First-principles data

According to DFT (PBEsol), a neutral Zr-on-Ti antisite in ordered Zr<sub>0.5</sub>Ti<sub>0.5</sub>N (space group R-3m, rhombohedral) (calculated in a cell of 28 atoms) has a density of electronic states g(E) within roughly 0.4 eV on either side of the Fermi level of 0.381 states/eV per atom.
According to DFT (PBEsol), Cu1 In1 Ni1 Sb1 (space group P2<sub>1</sub>, monoclinic) ((2,2) superlattice) has a density of electronic states g(E) within roughly 0.4 eV on either side of the Fermi level of 0.414 states/eV per atom.